DFT results

- monoclinic Sn3GeO8 (C2/m, monoclinic): DFT-PBEsol unit cell volume 274.8 Å³, number of formula units Z 2, volume per atom 11.45 Å³
- orthorhombic zirconium titanium selenide (Zr3TiSe8) (Cmmm, orthorhombic): DFT-r2SCAN unit cell volume 618.4 Å³, number of formula units Z 2
- L10 PdZn (P4/mmm, tetragonal): r²SCAN+rVV10 unit cell volume (Z = 1) 27.48 Å³
- rhombohedral calcium cobalt iridium oxide (Ca3CoIrO6) (R-3c, rhombohedral): DFT-r2SCAN unit cell volume (hexagonal axes) 787.4 Å³, number of formula units Z 6
- SnSi3C4 (P3m1): DFT (LDA) unit cell volume 90.54 Å³, number of atoms in the cell 8
- C16H17NO5 (P-1): r²SCAN+rVV10 unit cell volume 678.6 Å³, number of atoms in the cell 78
- orthorhombic ordered CaCuAs0.5Sb0.5 (Amm2, orthorhombic): PET-OMat-S (machine-learned potential) unit cell volume (12 atoms) 263.4 Å³, volume per atom 21.95 Å³
- tetragonal Sr-Cr-Ga compound SrCr3Ga5 (P4/nmm, tetragonal): DFT-r2SCAN unit cell volume (18 atoms) 322.4 Å³, volume per atom 17.91 Å³
- tetragonal V-Al compound V3Al (P4/mmm, tetragonal): DFT-PBEsol unit cell volume (Z = 1) 54.06 Å³
- monoclinic magnesium lead tin selenide (MgPb2SnSe4) (P2/m, monoclinic): LC-ωPBE unit cell volume (8 atoms) 209.5 Å³
- tetragonal calcium zinc antimonide (CaZnSb2) (I4/mmm, tetragonal): TPSSh unit cell volume (Z = 4) 405.3 Å³, volume per atom 25.33 Å³
- trigonal Ir-Ni compound Ir2Ni (P-3m1, trigonal): r²SCAN+rVV10 unit cell volume 39.16 Å³, number of atoms in the cell 3
- cubic vanadium iron phosphide (VFeP) (F-43m, cubic): AM05 unit cell volume (Z = 4) 146.5 Å³
- orthorhombic Ni-Pd compound NiPd2 (Pnma, orthorhombic): DFT-r2SCAN unit cell volume (Z = 4) 165.4 Å³
- monoclinic HgZn3Te2S2 (Cm, monoclinic): DFT-r2SCAN unit cell volume 406.2 Å³, number of formula units Z 2, volume per atom 25.39 Å³
- orthorhombic Ru-Ir-Co compound RuIrCo (Imm2, orthorhombic): DFT-PBE unit cell volume (Z = 2) 78.09 Å³
- orthorhombic Nb2CN (Imm2, orthorhombic): PET-OMAD-S (machine-learned potential) unit cell volume (8 atoms) 87.66 Å³
- monoclinic ZnAsS3 (C2/m, monoclinic): r²SCAN+rVV10 unit cell volume (Z = 4) 415.6 Å³
- Fe (Fm-3m): PET-OMat-S (machine-learned potential) unit cell volume 41.31 Å³, number of atoms in the cell 4, volume per atom 10.33 Å³
- monoclinic K2WO2F4 (C2/m, monoclinic): vdW-DF2 unit cell volume 287.0 Å³, number of atoms in the cell 18, volume per atom 15.94 Å³
- AgBS2 (I-42d): RPBE unit cell volume (16 atoms) 271.0 Å³
- monoclinic yttrium gallium aluminum nitride (YGaAlN3) (Cc, monoclinic): PET-MAD-S 1.6 (machine-learned potential) unit cell volume (24 atoms) 307.4 Å³
- tetragonal copper zinc lead sulfide (Cu2ZnPbS4) (P-42m, tetragonal): PET-OMAD-S (machine-learned potential) unit cell volume 161.3 Å³, number of atoms in the cell 8
- hexagonal lanthanum nickel boride (LaNiB) (P6_3/mmc, hexagonal): DFT-r2SCAN unit cell volume 99.36 Å³, number of formula units Z 2
- orthorhombic chromium fluoride (CrF3) (Imma, orthorhombic): DFT-HSE06 unit cell volume (16 atoms) 206.1 Å³
- Mg6LaTi (P4/mmm): PET-OMat-S (machine-learned potential) (remark: not the ground state) unit cell volume (Z = 1) 189.0 Å³
- cubic silver barium rhenium oxide (AgBa2ReO6) (Fm-3m, cubic): DFT-HSE06 unit cell volume (40 atoms) 604.6 Å³
- cubic W-Mn-Al compound WMn2Al (Fm-3m, cubic): DFT-PBE unit cell volume (Z = 4) 204.6 Å³
- tetragonal yttrium scandium indium nitride (YSc2InN) (P4/mmm, tetragonal): PET-OMAD-S (machine-learned potential) unit cell volume (Z = 1) 93.57 Å³, volume per atom 18.71 Å³
- trigonal Tl3ClBr2 (P-3m1, trigonal): SevenNet-l3i5 (machine-learned potential) unit cell volume (Z = 1) 223.4 Å³, volume per atom 37.23 Å³
- Heusler Ni2VSn (Fm-3m, cubic): DFT-PBEsol unit cell volume 212.0 Å³, number of atoms in the cell 16
- double perovskite Sr2ScIrO6: DFT-r2SCAN unit cell volume (20 atoms) 254.2 Å³, volume per atom 12.71 Å³